Simulation summary

Formula; Symmetry; Theory; Result
YZr2N3; P-3m1; r2SCAN+D3(BJ)-ATM; "volume of the conventional unit cell (Z = 1) 76.10 Å³; volume per atom 12.68 Å³"
Bi4La5Sb; Immm, no. 71; r²SCAN; "cell volume V 731.2 Å³; number of formula units Z 2"
TlV2; I4/mmm, no. 139; optB88-vdW; "unit-cell volume (6 atoms) 99.43 Å³; volume per atom 16.57 Å³"
FeMnB2; Amm2, no. 38; HSE06; "conventional cell volume 68.22 Å³; number of formula units Z 2"